{"compound": "tetragonal Cu2Y2Sb", "space_group": "P4/mbm", "method": "r²SCAN", "E above hull [meV atom⁻¹]": 125, "cohesive energy per atom [eV per atom]": 4.30, "density of states at the Fermi energy [per eV per atom]": 0.54, "unrenormalised electronic heat capacity coefficient [mJ/(mol K²)]": 6.35, "volumetric mass density [g/cc]": 6.72, "formation energy per atom including spin-orbit coupling [eV per atom]": -0.581}
{"compound": "orthorhombic BiInCa", "space_group": "Pnma", "method": "r²SCAN+rVV10", "E above hull [meV atom⁻¹]": 66, "cohesive energy per atom [eV per atom]": 3.07, "density of states at the Fermi energy [per eV per atom]": 0.24, "unrenormalised electronic heat capacity coefficient [mJ/(mol K²)]": 1.71, "volumetric mass density [g/cc]": 6.54, "formation energy per atom including spin-orbit coupling [eV per atom]": -0.589}
{"compound": "Bi2MgF12", "space_group": "P-1", "method": "r²SCAN+rVV10", "lattice vibrational entropy at 50 K [J/(mol K)]": 42, "lattice vibrational entropy at 100 K [J/(mol K)]": 123, "lattice vibrational entropy at 200 K [J/(mol K)]": 272, "lattice vibrational entropy at 298 K [J/(mol K)]": 387, "lattice vibrational entropy at 600 K [J/(mol K)]": 622, "lattice vibrational entropy at 1000 K [J/(mol K)]": 808}
{"compound": "orthorhombic Sn6Hf5Sc5", "space_group": "Amm2", "method": "r²SCAN", "E above hull [meV atom⁻¹]": 29, "cohesive energy per atom [eV per atom]": 5.03, "density of states at the Fermi energy [per eV per atom]": 0.49, "unrenormalised electronic heat capacity coefficient [mJ/(mol K²)]": 18.4, "volumetric mass density [g/cc]": 8.56, "formation energy per atom including spin-orbit coupling [eV per atom]": -0.564}
{"compound": "hexagonal NiGdGe", "space_group": "P63/mmc", "method": "PBEsol+DMFT", "electronic heat capacity coefficient [mJ/(mol K²)]": 7.137}
{"compound": "HfTiCN", "space_group": "P-6m2", "method": "PBEsol+DMFT", "electronic heat capacity coefficient [mJ/(mol K²)]": 3.292}
{"compound": "tetragonal Ni2PdCo2", "space_group": "I4/mmm", "method": "PBEsol+DMFT", "electronic heat capacity coefficient [mJ/(mol K²)]": 169.10}
{"compound": "tetragonal RuSc2Ge2", "space_group": "P4/mbm", "method": "r²SCAN", "E above hull [meV atom⁻¹]": 20, "cohesive energy per atom [eV per atom]": 5.27, "density of states at the Fermi energy [per eV per atom]": 0.42, "unrenormalised electronic heat capacity coefficient [mJ/(mol K²)]": 4.95, "volumetric mass density [g/cc]": 6.48}
{"compound": "rhombohedral Ni2Fe3", "space_group": "R-3m", "method": "r²SCAN", "E above hull [meV atom⁻¹]": 105, "cohesive energy per atom [eV per atom]": 4.64, "density of states at the Fermi energy [per eV per atom]": 1.00, "unrenormalised electronic heat capacity coefficient [mJ/(mol K²)]": 11.85, "volumetric mass density [g/cc]": 8.29}
{"compound": "CuSn co-doped with Ag (1 of 10 Cu sites) and Sb (2 of 10 Sn sites)", "method": "r²SCAN", "reaction volume change ΔV/V0 (elements → compound) [%]": -4.89, "enthalpy of formation [eV/atom]": -0.0208, "reaction energy for formation from competing phases [eV/atom]": 0.021}
{"compound": "tetragonal Pd2MnMg", "space_group": "I4/mmm", "method": "r²SCAN", "E above hull [meV atom⁻¹]": 30, "cohesive energy per atom [eV per atom]": 3.89, "density of states at the Fermi energy [per eV per atom]": 0.27, "unrenormalised electronic heat capacity coefficient [mJ/(mol K²)]": 2.52, "volumetric mass density [g/cc]": 7.95}
{"compound": "Sc3Pd2Ga", "space_group": "P4/mmm", "method": "PBEsol+DMFT", "electronic heat capacity coefficient [mJ/(mol K²)]": 9.264}
{"compound": "orthorhombic RhNi2Sc6", "space_group": "Immm", "method": "r²SCAN", "E above hull [meV atom⁻¹]": 10, "cohesive energy per atom [eV per atom]": 4.78, "density of states at the Fermi energy [per eV per atom]": 0.85, "unrenormalised electronic heat capacity coefficient [mJ/(mol K²)]": 18.09, "volumetric mass density [g/cc]": 4.79}
{"compound": "TiAgAl", "space_group": "Imma", "method": "r²SCAN", "E above hull [meV atom⁻¹]": 114, "cohesive energy per atom [eV per atom]": 3.90, "density of states at the Fermi energy [per eV per atom]": 0.48, "unrenormalised electronic heat capacity coefficient [mJ/(mol K²)]": 3.36, "volumetric mass density [g/cc]": 6.04}
{"compound": "tetragonal PbPd2Tb2", "space_group": "P4/mbm", "method": "r²SCAN", "remark": "4f levels left out", "E above hull [meV atom⁻¹]": 0.0, "density of states at the Fermi energy [per eV per atom]": 0.52, "unrenormalised electronic heat capacity coefficient [mJ/(mol K²)]": 6.15, "volumetric mass density [g/cc]": 10.93, "formation energy per atom including spin-orbit coupling [eV per atom]": -0.918}
{"compound": "hexagonal Au3Sc5", "space_group": "P63/mcm", "method": "r²SCAN", "E above hull [meV atom⁻¹]": 62, "cohesive energy per atom [eV per atom]": 4.49, "density of states at the Fermi energy [per eV per atom]": 1.31, "unrenormalised electronic heat capacity coefficient [mJ/(mol K²)]": 24.64, "volumetric mass density [g/cc]": 8.19, "formation energy per atom including spin-orbit coupling [eV per atom]": -0.738}